Simulation summary

Ti2MoRh [P4/mmm, #123] / r2SCAN / states at the Fermi level: 0.82 per eV per atom
Ni3Al [P63/mmc, #194] / r2SCAN / states at the Fermi level: 0.69 per eV per atom